Task: estimate the DFT (LDA) result for a two-dimensional structure of niobium diselenide (P63/mmc) (layer count 4).
Answer: near-Fermi-level density of states (DOS, window half-width ≈ 0.2 eV) 0.912 states/eV per atom

Q: What does PET-OMat-S (machine-learned potential) give for a two-dimensional structure of Ga6SeS5?
A: The enthalpy of mixing from the two-dimensional end members GaSe and GaS of the same structure type is 2.498 meV/atom.